{"compound": "MgTiRh2", "space_group": "Fm-3m", "method": "PBEsol", "electron-phonon-coupling-weighted log-average phonon energy [meV]": 18.9, "λ × mean-squared phonon energy [meV²]": 35}
{"compound": "Nb2LiSe4", "space_group": "No. 166", "method": "PBEsol", "electron-phonon-coupling-weighted log-average phonon energy [meV]": 16.3, "clean-limit London penetration depth [nm]": 101, "ξ_clean [nm]": 98, "superconducting gap variation over the Fermi surface [%]": 53, "λ × mean-squared phonon energy [meV²]": 238}
{"compound": "Pd5Hf", "space_group": "No. 189", "method": "PBEsol", "electron-phonon-coupling-weighted log-average phonon energy [meV]": 15.0, "λ × mean-squared phonon energy [meV²]": 29}
{"compound": "Bi4La3Ba", "space_group": "No. 221", "method": "PBEsol", "electron-phonon-coupling-weighted log-average phonon energy [meV]": 7.9, "λ × mean-squared phonon energy [meV²]": 28}
{"compound": "MoPtS", "space_group": "No. 129", "method": "PBEsol", "electron-phonon-coupling-weighted log-average phonon energy [meV]": 20.0, "λ × mean-squared phonon energy [meV²]": 191}
{"compound": "AuPtBa2Sb2", "space_group": "No. 187", "method": "PBEsol", "electron-phonon-coupling-weighted log-average phonon energy [meV]": 8.2, "clean-limit London penetration depth [nm]": 73, "ξ_clean [nm]": 4496, "λ × mean-squared phonon energy [meV²]": 38}
{"compound": "In2ZrLi", "space_group": "No. 123", "method": "PBEsol", "electron-phonon-coupling-weighted log-average phonon energy [meV]": 13.2, "clean-limit London penetration depth [nm]": 49, "ξ_clean [nm]": 826, "λ × mean-squared phonon energy [meV²]": 132}
{"compound": "RuCu2Be3", "space_group": "P-3m1", "method": "PBEsol", "electron-phonon-coupling-weighted log-average phonon energy [meV]": 21.3, "clean-limit London penetration depth [nm]": 43, "ξ_clean [nm]": 269, "superconducting gap variation over the Fermi surface [%]": 43, "λ × mean-squared phonon energy [meV²]": 553}